Calculated properties

- lanthanum protactinium carbide LaPaC₂ (space group R3̄m), (101̄7) surface: r2SCAN surface energy γ 1.02 J/m^2
- a-In₀.₇₄Ga₀.₂₆O₁.₅: r2SCAN with HSE06's shift (remark: a learned potential made the glass) refractive index at 633 nm 2.075
- Cu1 La3 Se7 Si1 (space group P6₃), copper-site vacancy, in the growth that favours it most: r2SCAN+rVV10 with HSE06 band edges (remark: further charges may be stable) formation energy at the VBM for charge state +1 1.04 eV, formation energy at the VBM for charge state 0 0.82 eV, formation energy at the VBM for charge state -1 1.10 eV
- As4 Cu6 S12 Zn3 (space group R3): r2SCAN elastic constant C11 118 GPa, elastic constant C12 49.0 GPa, elastic constant C13 40.4 GPa, elastic constant C33 127 GPa, elastic constant C44 28.2 GPa, elastic constant C14 -7.8 GPa